At the GGA-PBEsol level, Nb3Au in Pm-3n shows a volume of the unit cell of 138.1 Å³, a number of formula units Z of 2 and a volume per atom of 17.26 Å³.
According to MACE-MPA-0 (machine-learned potential), Cs2AgBiCl6 double perovskite has a volume of the unit cell of 1333 Å³, a number of atoms in the cell of 40 and a volume per atom of 33.31 Å³.